At the r2SCAN level, W$_2$Nb (I4/mmm) shows a unit-cell volume (6 atoms) of 99.25 Å³.